Al2SiS (I-42d) was studied in r²SCAN (remark: signs depend on the cell's orientation), where its bare electronic contribution to r63 equals 1.69 pm/V and its bare electronic contribution to r41 equals 1.59 pm/V.